Within r²SCAN, SnGeSe4 [P-42c, no. 112] is found to have a volume of the conventional unit cell of 354.3 Å³ and a number of formula units Z of 2.

Sr2AsH [P4/mmm] was studied in MACE-MPA-0 (machine-learned potential), where its volume of the conventional unit cell (4 atoms) equals 105.2 Å³.

Mg4N2Se [Cmcm, no. 63] was studied in PET-OMat-S (machine-learned potential), where its volume of the conventional unit cell equals 400.8 Å³ and its number of formula units Z equals 4.

Within r²SCAN, Lu4S4TeSe [C2/m, no. 12] is found to have a volume of the conventional unit cell (20 atoms) of 538.2 Å³.

Within PBEsol, Pd2GeSi [Pmc2_1, no. 26] is found to have a volume of the conventional unit cell of 121.5 Å³, a number of formula units Z of 2 and a volume per atom of 15.19 Å³.

Within r²SCAN, Ni9HfTi8 [P31m, no. 157] is found to have a volume of the conventional unit cell (Z = 1) of 245.2 Å³ and a volume per atom of 13.62 Å³.

Cd3ZnS4 [Amm2, no. 38] was studied in SevenNet-l3i5 (machine-learned potential), where its volume of the conventional unit cell (16 atoms) equals 393.3 Å³.

Within r2SCAN+rVV10, GeO [P4/nmm] is found to have a volume of the conventional unit cell (Z = 2) of 54.37 Å³ and a volume per atom of 13.59 Å³.